DFT results

compound, space group, system, method, remark, result
Zn3N2, R-3c, -, PET-MAD-S 1.6 (machine-learned potential), -, bulk modulus 153 GPa
tetragonal CaPd5P, "P4/mmm, #123", -, DFT (r2SCAN), -, elastic constant (C11) 197 GPa; elastic constant (C12) 141 GPa; elastic constant (C13) 84.2 GPa; elastic constant (C33) 212 GPa; elastic constant (C44) 38.6 GPa; elastic constant (C66) 92.2 GPa
monoclinic Ba2Bi2Si4O13, "C2/c, #15", -, DFT (r2SCAN), -, bulk over shear modulus 1.91; longitudinal sound speed 4.52 km/s; transverse sound speed 2.51 km/s; mean sound speed 2.80 km/s; Debye temperature 342 K; minimum lattice thermal conductivity 0.90 W/(m K)
Ni8Al, I4/mmm, -, DFT (r2SCAN), -, shear modulus 101 GPa; Young's modulus 262 GPa; Poisson ratio 0.29; density 8.56 g/cm³; hydrostatic bulk modulus 211 GPa; universal anisotropy index 1.1
orthorhombic Ta3N5, -, "substitutional Ru impurity at the Ta site (RuTa), site 8f at 0 0.13 0.56", r2SCAN with HSE06 band edges, -, transition level above valence band (+1/0) 0.80 eV; transition level below conduction band (+1/0) 1.43 eV; transition level above valence band (0/-1) 1.42 eV; transition level below conduction band (0/-1) 0.82 eV
Mg2SeTe, R-3m, -, DFT-PBEsol, -, formation energy -1.0 eV/atom
monoclinic K2Ce2NpS6, "C2/m, #12", -, r2SCAN+rVV10 shifted to the HSE06 gap, -, refractive index at 589 nm (perpendicular to the ab plane) 1.97; refractive index at 589 nm (along a) 2.58; refractive index at 589 nm (along b) 2.58
tetragonal Sr2Cu3AgSb4, "P-4m2, #115", -, DFT (r2SCAN), -, wavelength (dip in reflectance) 660 nm; reflectance (dip in reflectance) 31 %
monoclinic K2Cu2USe4, "C2/m, #12", -, r2SCAN+rVV10, -, net magnetic moment 0.0 μB/atom
ZnTi3N2, P63/mmc, -, DFT (r2SCAN), -, nearest neighbours (Ti–N) 2.03 Å; nearest neighbours (Zn–Ti) 2.80 Å
tetragonal Ta3Ga2, "P4/mbm, #127", -, r2SCAN + SOC, "The undoped crystal's own electrons and holes change the coefficient by 10 μV/K or more up to 10²¹ per cm³ at 300 K, up to 10²¹ at 600 K and up to 10²¹ at 900 K, and the second set's often at heavier doping and lower temperature too. Those values hang on the overlap, and on giving electrons and holes the same relaxation time. HSE06 gives these bands no gap", "undoped Seebeck coefficient (a, 300 K) 6 μV/K; undoped Seebeck coefficient (a, 600 K) 13 μV/K; undoped Seebeck coefficient (a, 900 K) 18 μV/K; undoped Seebeck coefficient (c, 300 K) 10 μV/K; undoped Seebeck coefficient (c, 600 K) 20 μV/K; undoped Seebeck coefficient (c, 900 K) 29 μV/K"
monoclinic ScAu8Ga2, "C2/m, #12", -, DFT (r2SCAN), -, interband ε2 (3 eV) 11; interband ε2 (5 eV) 5.9
K3NaTh2O6, C2/c, at 300 K, DFT (r2SCAN), -, lattice thermal conductivity (a) 1.9 W/(m K); lattice thermal conductivity (b) 1.9 W/(m K); lattice thermal conductivity (c) 1.4 W/(m K)
monoclinic AgAu3In, "P2_1/m, #11", -, DFT (r2SCAN), -, unscreened plasma energy of free electrons 7.13 eV; least unscreened plasma energy over polarisations 6.14 eV; plasmonic quality −ε1/ε2 at 633 nm 2.0; sunlight absorbed by an opaque piece 20 %; daylight through a 10 nm film 36 %; width of hyperbolic range 0.00 eV
La2BiN, P4/nmm, holes, r2SCAN + SOC, "The undoped crystal's own electrons and holes change the coefficient by 10 μV/K or more up to 10²⁰ per cm³ at 300 K, up to 10²⁰ at 600 K and up to 10²¹ at 900 K, and the second set's often at heavier doping and lower temperature too. Those values, of which some even have their sign reversed, hang on the overlap, and on giving electrons and holes the same relaxation time. r2SCAN can close a real gap", highest power factor over relaxation time (300 K) 7.7 ×10¹⁰ W/(m K² s); highest power factor over relaxation time (600 K) 22 ×10¹⁰ W/(m K² s); highest power factor over relaxation time (900 K) 34 ×10¹⁰ W/(m K² s)
In2BiAs, P-4m2, -, r2SCAN+rVV10, -, shear modulus 21 GPa; Young's modulus 54 GPa
cubic BaSe(100)/M-NdNbO4(110) stack, -, -, r2SCAN+rVV10, -, work of separation 0.799 J/m²; shortest distance across 2.72 Å; interface dipole 0.672 eV
orthorhombic Ni5Rh6Zn, "Immm, #71", -, DFT (r2SCAN), -, nearest neighbours (Ni–Rh) 2.54 Å; nearest neighbours (Ni–Ni) 2.58 Å; nearest neighbours (Rh–Zn) 2.62 Å
tetragonal MgSnO3, "I4/mcm, #140", -, DFT (r2SCAN), -, energy above hull 369 meV/atom; cohesive energy 4.65 eV/atom; density 5.38 g/cm³; formation energy with spin-orbit coupling -1.945 eV/atom
RbNaFe2Br8, C2/m, -, r2SCAN+U+rVV10, -, distance to the next valence band of its spin 0.03 eV
RhPtZnIn, Pmmm, -, AM05, -, "density of states within about 0.2 eV of the Fermi level 0.261 states/eV per atom; mean Fermi velocity 6.241 10⁵ m/s; Drude plasma energy (mean over directions) 4.872 eV; resistivity times mean free path, ρλ (mean over directions) 16.80 10⁻¹⁶ Ω m²"
monoclinic Ti4RhAu7, "C2/m, #12", -, PET-OMat-S (machine-learned potential), -, formation energy -0.3 eV/atom
tetragonal YBi2O4Cl, "P4/mmm, #123", -, DFT (r2SCAN), -, energy above hull 0.0 meV/atom; cohesive energy 4.90 eV/atom; density 7.52 g/cm³; formation energy with spin-orbit coupling -2.126 eV/atom
monoclinic LuSc3C3, "Cc, #9", -, DFT-PBEsol, -, formation energy -0.5 eV/atom